DFT results

formula  symmetry  functional  MLIP-predicted specific heat at constant pressure at room temperature [J/(mol K)]
Rb2CaVF6  Fm-3m  PET-OMat, quasi-harmonic to first order, at constant pressure (on a structure that the potential relaxed and DFT didn't)  230